Calculated properties

Within HSE06+SOC, n-type conduction in trigonal AgNbTeO6 (space group P-31c, #163) is found to have a Seebeck coefficient at 600 K (doping 1e+18 per cm³) of -612 μV/K, a Seebeck coefficient at 600 K (doping 1e+19 per cm³) of -414 μV/K, a Seebeck coefficient at 600 K (doping 1e+20 per cm³) of -223 μV/K and a Seebeck coefficient at 600 K (doping 1e+21 per cm³) of -59 μV/K.
Within r²SCAN+rVV10, hexagonal K2Hg3Cd3PoTe6 (space group P-6, #174) is found to have a net magnetic moment of 0.00 μB/atom.
rhombohedral ordered In0.4Al0.6N (space group R3m, #160) (+2% biaxial strain parallel to (0001), zero out-of-plane strain) was studied in PBEsol (remark: without LO-TO splitting), where its highest zone-center phonon frequency equals 790 cm-1.
monoclinic CrV3O9 (space group C2/c, #15) was studied in r²SCAN+U and HSE06, where its highest polar longitudinal frequency equals 1057 cm-1.
Within r²SCAN+rVV10, monoclinic C5H11NO5 (space group Cc, #9) is found to have a hole mass (along c) of 3.2 m_e and a hole mass (normal to the bc plane) of 25 m_e.
Within r²SCAN+rVV10 with HSE06 band edges, Tl on the Pb site in orthorhombic PbIBr (space group Pnma, #62) is found to have a zero phonon line (electron capture at charge 0) of 2.72 eV, a relaxation energy (electron capture at charge 0) of 0.78 eV, a mean phonon energy (electron capture at charge 0) of 10 meV, a lower bound on the Huang Rhys factor (electron capture at charge 0) of 74.9, a classical barrier to nonradiative capture (electron capture at charge 0) of 1.19 eV and an emission peak if radiative (electron capture at charge 0) of 1.93 eV.
monoclinic MgMnP2O7 (space group C2, #5) (300 K) was studied in r²SCAN+U, where its cubic forces at classical thermal displacements percent of harmonic equals 13.
Within HSE06, ZrSeSBr2 (space group P-1) is found to have a computed least direct gap of 2.28 eV and a computed band gap with spin-orbit coupling of 2.12 eV.
Bi2CdO2Se2 (space group P42/nmc) was studied in r²SCAN's bands fitted to HSE06's (with spin-orbit coupling), where its band gap of the bands used, in HSE06 with spin-orbit coupling equals 1.52 eV.
V2B (space group I4/mcm) was studied in r2SCAN, where its states at the Fermi level per eV per atom of its element (V 3d) equals 0.78 and its states at the Fermi level per eV per atom of its element (B 2p) equals 0.058.
CeCu2Al5 (space group Immm) was studied in r2SCAN, where its electrons per atom (filled shells, Al 3p) equals 2.3 and its band centre from the Fermi level (filled shells, Al 3p) equals -3.78 eV.
Valence-band holes in t-ZrO2 was studied in r²SCAN+SOC, where its Seebeck coefficient at 300 K (doping 1e+18 per cm³) equals 765 μV/K, its Seebeck coefficient at 300 K (doping 1e+19 per cm³) equals 567 μV/K, its Seebeck coefficient at 300 K (doping 1e+20 per cm³) equals 370 μV/K and its Seebeck coefficient at 300 K (doping 1e+21 per cm³) equals 184 μV/K.
Within r2SCAN, hexagonal YAuGa (space group P-6m2, #187) is found to have a mean interband ε2 from 800 to 2500 nm of 30.
Si12.7Al12.4Hf10.3O64.6 glass was studied in r²SCAN+rVV10 (remark: a learned potential made the glass), where its harmonic heat capacity (500 K) equals 0.582 J/(g K) and its harmonic heat capacity (600 K) equals 0.613 J/(g K).
tetragonal Zn4MnTe4Se (space group I-4, #82) was studied in r²SCAN+rVV10, where its electrons per atom (filled shells, Te 5p) equals 5.0, its band centre from the valence band top (filled shells, Te 5p) equals -2.33 eV, its electrons per atom (filled shells, Se 4p) equals 5.1 and its band centre from the valence band top (filled shells, Se 4p) equals -2.99 eV.
Within r²SCAN+U, a (011)-oriented orthorhombic FeVO4 surface (space group Cmcm, #63) (terminated by 3 O, with O beneath) is found to have a moment within spheres of topmost atoms (Fe) of 3.79 μB.